Computed values

HSE06 + SOC predicts that holes in rhombohedral Ca1 In4 Mg1 S8 (space group R3m, no. 160) has a Seebeck coefficient at 900 K (doping 1e+18 per cm³) of 827 μV/K, a Seebeck coefficient at 900 K (doping 1e+19 per cm³) of 630 μV/K, a Seebeck coefficient at 900 K (doping 1e+20 per cm³) of 433 μV/K and a Seebeck coefficient at 900 K (doping 1e+21 per cm³) of 243 μV/K.